| Formula | Symmetry | Functional | Result |
|---|---|---|---|
| InBP2 | R3m | GGA-PBE | unit cell volume (hexagonal axes) 221.9 Å³; number of formula units Z 3 |
| CdSiN2 | P3m1 | optB88-vdW | conventional cell volume 49.97 Å³; number of atoms in the cell 4; volume per atom 12.49 Å³ |
| Lu2Hf2O7 pyrochlore | - | r²SCAN+rVV10 | volume of the conventional unit cell 1103 Å³; number of formula units Z 8 |
| Al2Ga2NPAs2 | C2 | mBEEF | unit cell volume 297.5 Å³; number of formula units Z 2 |